Simulation summary

Q: What does r²SCAN give for Zr₄CSb₂As in P-3m1?
A: The DOS at the Fermi level (SOC included) is 0.49 per eV per atom.

Task: estimate the r²SCAN result for La2Cu4GaSn3 in P-4m2.
Answer: DOS at the Fermi level (SOC included) 0.38 per eV per atom

Q: What does r2SCAN+rVV10 give for La2SnSb4 in P-4m2?
A: The DOS at the Fermi level (SOC included) is 0.32 per eV per atom.

Q: What does r2SCAN+rVV10 give for Sn₄As₆P in Cc?
A: The DOS at the Fermi level (SOC included) is 0.27 per eV per atom.

Task: estimate the r²SCAN result for TiTa₃C₂As₂ in P3m1.
Answer: DOS at the Fermi level (SOC included) 0.25 per eV per atom

Q: What does r²SCAN give for Ac₂Au₃Al₄Sn in P-4m2?
A: The DOS at the Fermi level (SOC included) is 0.37 per eV per atom.

Task: estimate the r²SCAN result for HfZnIn in P6₃/mmc.
Answer: DOS at the Fermi level (SOC included) 0.31 per eV per atom

Q: What does r²SCAN give for Co8Rh2Pt in C2/m?
A: The DOS at the Fermi level (SOC included) is 0.79 per eV per atom and the binding energy per atom relative to free atoms (SOC included) is 4.80 eV/atom.